First-principles data

WV$_{3}$C$_{4}$ in Amm2 / HSE06 hybrid DFT (remark: without LO-TO splitting) / highest zone-center phonon frequency: 729 cm⁻¹
Hf$_{4}$ZrC$_{4}$ in I4/m / r2SCAN meta-GGA / elastic constant (C16): 7.8 GPa
CaMn$_{2}$F$_{6}$ in P4$_{2}$/mnm / HSE06 hybrid DFT / sizes of the largest moments within atomic spheres (Mn): 4.28 μB
B$_{0.688}$N$_{0.312}$:H glass (7 at.% H, mass density 3.092 g cm⁻³) / r2SCAN+rVV10 (remark: a learned potential made the glass; the glass is under strong stress; this method failed its lab check; its conductivities tend to be low) / Allen-Feldman thermal conductivity (100 K): 0.502 W/(m K) / Allen-Feldman thermal conductivity (150 K): 0.983 W/(m K) / Allen-Feldman thermal conductivity (200 K): 1.46 W/(m K) / Allen-Feldman thermal conductivity (250 K): 1.88 W/(m K) / Allen-Feldman thermal conductivity (400 K): 2.74 W/(m K) / Allen-Feldman thermal conductivity (500 K): 3.07 W/(m K)